{"formula": "HgS", "sg": "I-4m2, tetragonal", "xc": "HSE03", "unit cell volume (Z = 2) [Å³]": 104.6}
{"formula": "TlAgPuCl5", "sg": "C2/c, monoclinic", "xc": "r2SCAN+U", "unit cell volume (Z = 4) [Å³]": 989.8, "volume per atom [Å³]": 30.93}
{"formula": "Co6C9Te8", "sg": "P-3m1, trigonal", "xc": "r2SCAN", "unit cell volume [Å³]": 780.2, "number of atoms in the cell": 46}
{"formula": "Pb2Mn2S3Te", "sg": "Pm", "xc": "MACE-MPA-0 (machine-learned potential)", "remark": "doubtful: it relaxed to a cell whose proportions differ from the given one's by over 8%", "unit cell volume [Å³]": 225.6, "number of formula units Z": 1}
{"formula": "Mn3Si4", "sg": "I4/mmm, tetragonal", "xc": "HSE06", "unit cell volume [Å³]": 149.1, "number of atoms in the cell": 14, "volume per atom [Å³]": 10.65}
{"formula": "Na3ZrSbO6", "sg": "R-3c, rhombohedral", "xc": "r2SCAN", "unit cell volume (hexagonal axes, Z = 6) [Å³]": 887.0}
{"formula": "Na3AlGa2O6", "sg": "C2/m, monoclinic", "xc": "CAM-B3LYP", "unit cell volume [Å³]": 237.1, "number of formula units Z": 2}
{"formula": "Y3LuGa4", "sg": "Cm, monoclinic", "xc": "HSE06", "unit cell volume [Å³]": 379.6, "number of formula units Z": 2}
{"formula": "Cd3Zn2S5", "sg": "R3m, rhombohedral", "xc": "r2SCAN", "unit cell volume (hexagonal axes) [Å³]": 689.1, "number of formula units Z": 3, "volume per atom [Å³]": 22.97}
{"formula": "HgAlBSnO6", "sg": "R3, rhombohedral", "xc": "SevenNet-l3i5 (machine-learned potential)", "unit cell volume (hexagonal axes) [Å³]": 373.7, "number of formula units Z": 3}
{"formula": "IrRu3", "sg": "R-3m", "xc": "PBE", "unit cell volume (hexagonal axes, Z = 3) [Å³]": 167.9, "volume per atom [Å³]": 13.99}
{"formula": "TlFeTc2O8", "sg": "P-1", "xc": "r2SCAN+U", "unit cell volume [Å³]": 205.8, "number of formula units Z": 1}
{"formula": "NbTiSb", "sg": "P4/nmm", "xc": "PET-MAD-S 1.6 (machine-learned potential)", "unit cell volume (Z = 2) [Å³]": 113.1}
{"formula": "MnRuSn", "sg": "P21/m, monoclinic", "xc": "r2SCAN", "unit cell volume (12 atoms) [Å³]": 196.7, "volume per atom [Å³]": 16.39}
{"formula": "AlN", "sg": "P63/mmc, hexagonal", "xc": "rVV10", "unit cell volume [Å³]": 63.01, "number of atoms in the cell": 4}
{"formula": "Co2CuSnGe", "sg": "Pmma, orthorhombic", "xc": "r2SCAN", "unit cell volume (10 atoms) [Å³]": 139.0}
{"formula": "IrCu4Al5", "sg": "P4/mmm, tetragonal", "xc": "HSEsol", "unit cell volume (Z = 1) [Å³]": 129.9}
{"formula": "Pt2Cu2AsPS4", "sg": "Cm, monoclinic", "xc": "PET-MAD-S 1.6 (machine-learned potential)", "unit cell volume (Z = 2) [Å³]": 342.6}
{"formula": "Y3Ni7Zn2", "sg": "R-3m, rhombohedral", "xc": "r2SCAN", "unit cell volume (hexagonal axes, Z = 3) [Å³]": 528.8}
{"formula": "BiNF3", "sg": "C2/c, monoclinic", "xc": "r2SCAN+rVV10", "unit cell volume (Z = 8) [Å³]": 635.6, "volume per atom [Å³]": 15.89}
{"formula": "CdV2P4O14", "sg": "P-1", "xc": "SevenNet-l3i5 (machine-learned potential)", "unit cell volume [Å³]": 264.2, "number of formula units Z": 1, "volume per atom [Å³]": 12.58}
{"formula": "TaWC2", "sg": "P4/mmm, tetragonal", "xc": "r2SCAN", "unit cell volume (4 atoms) [Å³]": 43.11, "volume per atom [Å³]": 10.78}
{"formula": "Nb3IrNi2", "sg": "P4/mmm, tetragonal", "xc": "r2SCAN", "unit cell volume [Å³]": 88.38, "number of formula units Z": 1}
{"formula": "TiNi2Si6", "sg": "P-3m1", "xc": "PET-OMat-S (machine-learned potential)", "unit cell volume [Å³]": 129.3, "number of atoms in the cell": 9}